Calculated properties

Task: estimate the vdW-DF3-opt2 result for cubic HfAuCuIn in No. 216.
Answer: conventional cell volume (Z = 4) 281.6 Å³ and volume per atom 17.60 Å³

Task: estimate the r2SCAN+rVV10 result for tetragonal NaIr2ZnGe2 in No. 129.
Answer: cell volume V 209.4 Å³ and number of atoms in the cell 12

Q: What does GGA-PBEsol give for orthorhombic ZrTi2V6Mn3 in No. 71?
A: The cell volume V (24 atoms) is 319.6 Å³.

Task: estimate the r²SCAN result for orthorhombic InAl3As4 in No. 25.
Answer: unit-cell volume 192.9 Å³ and number of formula units Z 1

Q: What does GGA-PBEsol give for NbP2 in C2/m?
A: The cell volume (12 atoms) is 187.2 Å³.

Q: What does DFT-LDA give for rhombohedral Ni3Sn2Pb in No. 155?
A: The cell volume (hexagonal axes) is 608.1 Å³ and the number of atoms in the cell is 36.

Task: estimate the PBEsol+D3 result for demicheleite-(Br) (bismuth sulfide bromide).
Answer: unit cell volume (12 atoms) 304.3 Å³

Q: What does GGA-PBEsol give for YLuO3 in P63/mmc?
A: The volume of the conventional unit cell (10 atoms) is 144.5 Å³ and the volume per atom is 14.45 Å³.

Task: estimate the GGA-PBEsol result for tetragonal W3Pd2 in No. 139.
Answer: cell volume V (10 atoms) 150.8 Å³

Q: What does r2SCAN+rVV10 give for orthorhombic Ta2Pt3S8 in No. 55?
A: The unit cell volume (26 atoms) is 515.3 Å³.

Task: estimate the PET-OMAD-S+D3(BJ) (machine-learned potential) result for CdI2-type magnesium bromide.
Answer: unit cell volume (3 atoms) 74.07 Å³

Task: estimate the r2SCAN+D3 result for orthorhombic barium zinc oxysulfide in No. 63.
Answer: volume of the conventional unit cell 307.2 Å³, number of atoms in the cell 16 and volume per atom 19.20 Å³

Task: estimate the rev-vdW-DF2 result for ZnPb4SSe4 in I4mm.
Answer: cell volume V (Z = 2) 543.5 Å³

Task: estimate the PET-OMat-S (machine-learned potential) result for orthorhombic Ag2FeSnSeS3 in No. 31 (remark: not the ground state).
Answer: unit cell volume (Z = 2) 383.6 Å³

Task: estimate the optPBE-vdW result for TaAuPtPd in I-4m2.
Answer: conventional cell volume 131.4 Å³ and number of formula units Z 2

Task: estimate the r²SCAN result for MnPd5Au2 in Pbam.
Answer: unit-cell volume 248.3 Å³ and number of formula units Z 2